Computed values

Calculations on Lu2BiSbO6 (space group R3) (+1% biaxial strain in the (0001) plane) with r²SCAN (remark: doubtful) yield a softest optical mode frequency at q = 0 (negative if unstable) of 37.41 cm⁻¹, an average high-frequency dielectric constant of 3.983, an orientationally averaged refractive index in the long-wavelength limit of 1.996 and an optical anisotropy Δn (n<sub>e</sub> − n<sub>o</sub>) of -0.060. With r²SCAN + spin-orbit coupling, we obtain for electrons in As2S3 (space group C2/m) (remark: The undoped crystal's own electrons and holes change the coefficient by 10 μV/K or more up to 10¹⁸ per cm³ at 900 K, and the second set's often at heavier doping and lower temperature too. Those values hang on the gap, and on giving electrons and holes the same relaxation time. r2SCAN usually makes a gap too narrow) a S at carrier concentration 1e+18 cm⁻³ and T = 900 K of -500 μV/K, a S at carrier concentration 1e+19 cm⁻³ and T = 900 K of -471 μV/K, a S at carrier concentration 1e+20 cm⁻³ and T = 900 K of -276 μV/K and a S at carrier concentration 1e+21 cm⁻³ and T = 900 K of -82 μV/K. Calculations on orthorhombic chromium vanadate (space group No. 30) with r²SCAN+U yield a magnetization M of 0.50 μ_B/atom. Calculations on LaMg2TaN4 (space group Pmn21) with r²SCAN yield an electron Fröhlich parameter α<sub>e</sub> of 1.21, a polaron binding energy E<sub>pol</sub> (electron) of 80 meV, an electron polaron mass of 0.70 m₀, a Fröhlich α (holes) of 2.49, a binding energy of the hole polaron of 166 meV and a hole effective mass including the polaron correction of 3.5 m₀. With r²SCAN, we obtain for Pt2PdAl (space group Fmmm) an elastic modulus c<sub>11</sub> of 270 GPa, an elastic modulus c<sub>12</sub> of 199 GPa, an elastic modulus c<sub>13</sub> of 194 GPa, an elastic modulus c<sub>22</sub> of 250 GPa, an elastic modulus c<sub>23</sub> of 173 GPa and an elastic modulus c<sub>33</sub> of 298 GPa. With r²SCAN, we obtain for Sr3Au4Al2 (space group C2/m) a Fermi-level DOS projected onto Sr 4d orbitals (per eV per Sr atom) of 0.56, a Fermi-level DOS projected onto Au 5d orbitals (per eV per Au atom) of 0.076 and a Fermi-level DOS projected onto Al 3p orbitals (per eV per Al atom) of 0.93. With r²SCAN+rVV10, we obtain for a Rh(001) coating on polar orthorhombic hafnia-type ZrO<sub>2</sub>(100) a film–substrate separation of 1.54 Å. With r²SCAN with HSE06 band edges, we obtain for Co on Si's site in Si2(CN2)N2 (space group Aea2) (remark: further charges may be stable) a (+/0) CTL above the VBM of 0.55 eV, a (+/0) CTL below the CBM of 5.23 eV, a (0/−) CTL above the VBM of 1.57 eV, a (0/−) CTL below the CBM of 4.20 eV, a (−/2−) CTL above the VBM of 3.21 eV and a (−/2−) CTL below the CBM of 2.56 eV. Calculations on rhombohedral GaRu<sub>2</sub>Sc<sub>4</sub>Zn (space group No. 166) with r²SCAN yield a modulus of rigidity of 46.0 GPa, an E of 122 GPa, a Poisson's ratio of 0.33, a volumetric mass density of 6.21 g/cc, a hydrostatic bulk modulus of 120 GPa and a universal anisotropic index of 0.52. With r²SCAN with HSE06 band edges, we obtain for Ta<sub>2</sub>Si/AlGaN<sub>2</sub>(000-1) (remark: this method failed its lab check) a φ<sub>Bn</sub> of 1.43 eV and a φ<sub>Bp</sub> of 2.75 eV. With r²SCAN+rVV10, we obtain for monoclinic GeTe<sub>5</sub>Y<sub>6</sub> (space group No. 12) an elastic modulus c<sub>11</sub> of 110 GPa, an elastic modulus c<sub>12</sub> of 36.4 GPa, an elastic modulus c<sub>13</sub> of 49.7 GPa, an elastic modulus c<sub>22</sub> of 109 GPa, an elastic modulus c<sub>23</sub> of 50.3 GPa and an elastic modulus c<sub>33</sub> of 95.0 GPa. With r²SCAN+rVV10, we obtain for CoPt(101) (P4/mmm) deposited on MgB<sub>4</sub>(001) (Pnma) a minimum interfacial distance of 2.13 Å and an interfacial dipole energy of 0.58 eV.